Computed values

* KAuC3 in P-3m1, trigonal: r²SCAN+rVV10 net magnetic moment 0.0 μB/atom
* ThZrO2Se2 in P4mm, tetragonal: optB86b-vdW formation energy -2.7 eV/atom
* SnIn2 in Fm-3m: DFT-PBEsol shear modulus (Hill average) 7.87 GPa, Young's modulus (Hill average) 22.17 GPa, elastic constant C11 46.91 GPa, elastic constant C12 37.05 GPa, elastic constant C44 10.78 GPa, Poisson's ratio (Hill average) 0.408
* Mo5Re3 in P-4m2, tetragonal: DFT-PBEsol resistivity at 300 K of a square wire 8 nm wide 60.3 μΩ cm
* CoAu2Cu in C2/m, monoclinic: EAM (force field) lowest optical phonon at the zone centre (negative if imaginary) 86.28 cm⁻¹
* Ac4Bi3Po in I4/mmm, tetragonal: DFT-PBEsol product of λ and the phonons' mean square energy 19 meV², logarithmic mean energy of the phonons that couple 8.8 meV
* Tc3Ir in P63/mmc, hexagonal: DFT-r2SCAN bulk modulus 335 GPa
* L10 AuCu in P4/mmm, -1% biaxial strain in the (001) plane: DFT-PBE lowest optical phonon at the zone centre (negative if imaginary) 139.8 cm⁻¹
* CsCl-type caesium bromide in Pm-3m, cubic, at 4 gigapascals: r²SCAN+D3(BJ) mean electron effective mass 0.48 m_e
* ordered Ga0.75Al0.25P0.5As0.5 in Pm, monoclinic, -0.8% biaxial strain parallel to (001): HSE06@PBE theoretical smallest direct gap 1.946 eV
* sodium indate in R-3m, rhombohedral: DFT-PBEsol density 4.632 g/cm³, mean distance to the nearest neighbour 2.137 Å, lattice constant a 3.306 Å, lattice constant c 19.29 Å, mean distance from the Na site to its 2 nearest neighbours 2.114 Å
* bismuth sesquioxide in Pnma, orthorhombic: DFT-PBE density 9.00 g/cm³, energy above competing phases 47 meV/atom, cohesive energy 4.03 eV/atom; vs observed: Bi2O3 (P21/c): cohesive energy 3.61 eV per atom (heats of formation); Bi2O3 (monoclinic, P21/c): density 9.2 g/cm³